DFT results

DFT-r2SCAN predicts that RbBiMo2O8 (rubidium bismuth double molybdate) (P2_1/c, no. 14) has a volume of the unit cell of 745.0 Å³ and a number of atoms in the cell of 48.
PET-OMat-S (machine-learned potential) gives BaZrO3 (barium zirconium oxide) (I4/mcm, no. 140) (remark: doubtful) a volume of the unit cell (Z = 4) of 303.8 Å³.
DFT-r2SCAN predicts that W3NiP4 (R3m) has a volume of the unit cell (hexagonal axes, 24 atoms) of 337.2 Å³.
PET-OMat-S (machine-learned potential) predicts that NiAlPb (F-43m, no. 216) has a volume of the unit cell of 226.7 Å³ and a number of formula units Z of 4.
rev-vdW-DF2 gives W2SSe3 (P-6m2, no. 187) a volume of the unit cell of 239.0 Å³ and a number of formula units Z of 2.
DFT (LDA) gives NbMoSe4 (P-6m2, no. 187) a volume of the unit cell (6 atoms) of 121.9 Å³.
DFT-HSE06 gives SrGaTaO5 (C2/c) a volume of the unit cell of 438.6 Å³ and a number of formula units Z of 4.
r2SCAN+rVV10 predicts that ThMn2AsN (Cmcm, no. 63) has a volume of the unit cell of 357.8 Å³ and a number of atoms in the cell of 20.